r2SCAN + SOC predicts that conduction electrons in defect chalcopyrite cadmium indium telluride has a (PF/τ)_max (300 K) of 8.4 ×10¹⁰ W/(m K² s), a (PF/τ)_max (600 K) of 29 ×10¹⁰ W/(m K² s) and a (PF/τ)_max (900 K) of 50 ×10¹⁰ W/(m K² s).

linear response in r2SCAN gives LaNiSi$_2$ in Cmcm an electron-phonon mass enhancement parameter λ of 0.41.

r²SCAN gives La$_4$MgZn$_2$Ga in R-3m a mean atomic volume of 27.8 Å3/atom.

r2SCAN+U gives yttrium iron borate in P3$_1$21 a number of electrons in occupied 4d states per Y atom of 1.1, a band center ε_4d − E$_{VBM}$ of occupied Y states of -3.36 eV, a number of electrons in occupied 3d states per Fe atom of 5.6, a band center ε_3d − E$_{VBM}$ of occupied Fe states of -5.83 eV, a number of electrons in occupied 2p states per B atom of 1.0 and a band center ε_2p − E$_{VBM}$ of occupied B states of -4.80 eV.